Calculated properties

PBEsol predicts that CuFePd$_3$ [C2/m, monoclinic] has a conventional cell volume (20 atoms) of 268.2 Å³.